Simulation summary

Ho6 O12 W1 (R-3, No. 148); r2SCAN; m_e* (DOS): 12 m₀; effective density of states for electrons at T = 300 K: 1e+21 per cm³; gap to the next-higher conduction band: 0.07 eV; hole effective mass m_h*: 3.4 m₀; density-of-states mass m_d* for holes: 11 m₀; effective density of states at the valence band edge at 300 K: 9.1e+20 per cm³
Bi2MoO6 (Cmce); r2SCAN; m_e* (DOS): 0.75 m₀; effective density of states for electrons at T = 300 K: 1.6e+19 per cm³; gap to the next-higher conduction band: 1.85 eV; hole effective mass m_h*: 2.1 m₀; density-of-states mass m_d* for holes: 7.7 m₀; effective density of states at the valence band edge at 300 K: 5.4e+20 per cm³
AuAsO4 (C2/c); r2SCAN; m_e* (DOS): 5.2 m₀; effective density of states for electrons at T = 300 K: 3e+20 per cm³; gap to the next-higher conduction band: 0.00 eV; hole effective mass m_h*: 2.7 m₀; density-of-states mass m_d* for holes: 3.5 m₀; effective density of states at the valence band edge at 300 K: 1.6e+20 per cm³
Na6U2Mo4O21 (P-1); r2SCAN; m_e* (DOS): 23 m₀; effective density of states for electrons at T = 300 K: 2.8e+21 per cm³; gap to the next-higher conduction band: 0.04 eV; hole effective mass m_h*: 14 m₀; density-of-states mass m_d* for holes: 11 m₀; effective density of states at the valence band edge at 300 K: 9.5e+20 per cm³
C10H16Cl2N4O3 (P-1, No. 2); r2SCAN+rVV10; m_e* (DOS): 10 m₀; effective density of states for electrons at T = 300 K: 8.1e+20 per cm³; gap to the next-higher conduction band: 0.03 eV; hole effective mass m_h*: 10 m₀; density-of-states mass m_d* for holes: 12 m₀; effective density of states at the valence band edge at 300 K: 1e+21 per cm³
ZnTiN2 (I-42d); r2SCAN; m_e* (DOS): 0.74 m₀; effective density of states for electrons at T = 300 K: 1.6e+19 per cm³; gap to the next-higher conduction band: 1.29 eV; hole effective mass m_h*: 1.1 m₀; density-of-states mass m_d* for holes: 2.7 m₀; effective density of states at the valence band edge at 300 K: 1.1e+20 per cm³
Ba3 S2 Se1 (P-3m1, No. 164); r2SCAN+rVV10; m_e* (DOS): 1.1 m₀; effective density of states for electrons at T = 300 K: 2.7e+19 per cm³; gap to the next-higher conduction band: 1.42 eV; hole effective mass m_h*: 1.1 m₀; density-of-states mass m_d* for holes: 2.1 m₀; effective density of states at the valence band edge at 300 K: 7.6e+19 per cm³
ordered Cd0.5Zn0.5SnAs2 (I-4, No. 82); r2SCAN+rVV10; m_e* (DOS): 0.018 m₀; effective density of states for electrons at T = 300 K: 5.8e+16 per cm³; gap to the next-higher conduction band: 1.30 eV; hole effective mass m_h*: 0.41 m₀; density-of-states mass m_d* for holes: 1.4 m₀; effective density of states at the valence band edge at 300 K: 3.9e+19 per cm³
LiPmS2 (R-3m); r2SCAN; m_e* (DOS): 1.2 m₀; effective density of states for electrons at T = 300 K: 3.2e+19 per cm³; gap to the next-higher conduction band: 2.86 eV; hole effective mass m_h*: 0.96 m₀; density-of-states mass m_d* for holes: 2.1 m₀; effective density of states at the valence band edge at 300 K: 7.4e+19 per cm³
Br8 Pb1 Rb6 (R-3, No. 148); r2SCAN+rVV10; m_e* (DOS): 5.9 m₀; effective density of states for electrons at T = 300 K: 3.6e+20 per cm³; gap to the next-higher conduction band: 0.06 eV; hole effective mass m_h*: 15 m₀; density-of-states mass m_d* for holes: 9.8 m₀; effective density of states at the valence band edge at 300 K: 7.7e+20 per cm³
ordered K0.25Na0.5Li0.25Br (Cmcm, No. 63); r2SCAN+rVV10; m_e* (DOS): 0.36 m₀; effective density of states for electrons at T = 300 K: 5.4e+18 per cm³; gap to the next-higher conduction band: 0.89 eV; hole effective mass m_h*: 3.6 m₀; density-of-states mass m_d* for holes: 3.4 m₀; effective density of states at the valence band edge at 300 K: 1.6e+20 per cm³
Cd1 Mg2 S3 (Fdd2, No. 43); r2SCAN; m_e* (DOS): 0.27 m₀; effective density of states for electrons at T = 300 K: 3.5e+18 per cm³; gap to the next-higher conduction band: 0.92 eV; hole effective mass m_h*: 1.5 m₀; density-of-states mass m_d* for holes: 3.4 m₀; effective density of states at the valence band edge at 300 K: 1.5e+20 per cm³